DFT results

| Compound | Space group | Theory | Result |
|---|---|---|---|
| TlCoGaF6 | No. 5 | hybrid DFT (HSE06) | theoretical minimum direct band gap 5.12 eV; theoretical energy gap including spin-orbit interaction 5.12 eV |
| Li3Ga(BO3)2 | No. 2 | hybrid DFT (HSE06) | theoretical minimum direct band gap 6.36 eV |
| Ca2VN3 | No. 15 | DFT (r2SCAN) | theoretical minimum direct band gap 2.09 eV |
| CaH2Cl6 | No. 15 | hybrid DFT (HSE06) | theoretical minimum direct band gap 4.68 eV; theoretical energy gap including spin-orbit interaction 4.65 eV |
| K3La3ZrS8 | R-3m | hybrid DFT (HSE06) | theoretical minimum direct band gap 2.97 eV; theoretical energy gap including spin-orbit interaction 2.93 eV |
| BeAlON | R3m | hybrid DFT (HSE06) | theoretical minimum direct band gap 5.70 eV; crystal density 3.08 g/cm³; energy above the convex hull of competing phases 192 meV atom⁻¹ |
| CuNiFeSnO5 | Pmn21 | r2SCAN+U | theoretical minimum direct band gap 0.84 eV |
| Ce2H2BrCl3 | No. 156 | r2SCAN+rVV10 | theoretical minimum direct band gap 0.75 eV |
| RbAsP2O7 | No. 2 | hybrid DFT (HSE06) | theoretical minimum direct band gap 6.50 eV; theoretical energy gap including spin-orbit interaction 6.50 eV |
| Rb3ScV2O8 | No. 164 | hybrid DFT (HSE06) | theoretical minimum direct band gap 4.83 eV; theoretical energy gap including spin-orbit interaction 4.71 eV |
| BaSeS | No. 66 | hybrid DFT (HSE06) | theoretical minimum direct band gap 1.89 eV; theoretical energy gap including spin-orbit interaction 1.56 eV |
| KCuHgF6 | No. 149 | hybrid DFT (HSE06) | theoretical minimum direct band gap 3.58 eV; theoretical energy gap including spin-orbit interaction 3.35 eV |